DFT results

Within PBE+D3(BJ), WReSe4 (P-6m2) (remark: doubtful) is found to have a magnetic moment of 0.40 μB per formula unit.
BaSi2 (P63/mmc) was studied in r2SCAN meta-GGA, where its total spin moment per formula unit equals 0.00 μB.
Within LDA (VWN), L10 MnPd is found to have a net moment m per formula unit of 0.00 μ_B.
Te2I (Pmmm) was studied in r2SCAN+rVV10, where its total spin moment per formula unit equals 0.00 μB.
Within r2SCAN+U+rVV10, ZnFeInO4 (P2/m) is found to have a total spin moment of 0.00 μB per formula unit.
Within optPBE-vdW, Fe6CoRh (P-4m2) (remark: doubtful; another spin order may be lower) is found to have a magnetic moment of 17.36 μB/formula unit.
BiIn17Mo3O36 (P1) was studied in HSE06 hybrid DFT, where its total spin moment per formula unit equals 0.00 μB.
Al2Fe3Ge (R-3m) was studied in WC (remark: not the ground state), where its magnetic moment equals 4.58 μB per formula unit.
CaGeN2 (I-42d) was studied in r2SCAN meta-GGA, where its magnetic moment per formula unit equals 0.00 μB.
CoFe7 (Fm-3m) was studied in HSE06 hybrid DFT (remark: another spin order may be lower), where its magnetic moment equals 23.03 μB/formula unit.
Within r2SCAN meta-GGA, La5B3O13 (P63/m) is found to have a total spin moment per formula unit of 2.00 μB.
Sc5RhIn4 (P4/mmm) was studied in r2SCAN meta-GGA (remark: doubtful), where its net moment m per formula unit equals 1.44 μ_B.
Within r2SCAN meta-GGA, MgHfB4 (Immm) is found to have a net magnetic moment of 0.00 μB/formula unit.
BaCuGe (P-6m2) was studied in r2SCAN meta-GGA, where its net moment equals 0.00 μB/formula unit.
AgGaSiSe4 (Pc) was studied in r2SCAN+rVV10, where its net magnetic moment equals 0.00 μB per formula unit.
Sr3HfMn2O9 (P4mm) was studied in DFT-LDA, where its magnetic moment equals 0.00 μB/formula unit.
Within r2SCAN meta-GGA, TlPb2F5 (I4/mcm) is found to have a magnetic moment of 0.00 μB/formula unit.
Na2UTe2O10 (C2/m) was studied in r2SCAN meta-GGA, where its net moment per formula unit equals 0.00 μB.
BeAl2SbAsTe (P3m1) was studied in r2SCAN+rVV10, where its net moment m per formula unit equals 0.00 μ_B.
AgI (Cm) was studied in r2SCAN meta-GGA, where its net magnetic moment equals 0.00 μB per formula unit.
Within r2SCAN meta-GGA, Ti3CrC4 (Cmmm) (remark: the magnetic order is undecided) is found to have a magnetic moment of 1.8 μB per formula unit.
L12 PtNi3 (Pm-3m) was studied in DFT (PBE), where its total magnetic moment equals 2.26 μB per formula unit.
Within r2SCAN meta-GGA, Ca3V2O5F2 (I4/mmm) is found to have a net magnetic moment of 0.00 μB/formula unit.
LuThTeBr5 (Pm) was studied in rev-vdW-DF2, where its total magnetic moment per formula unit equals 0.00 μB.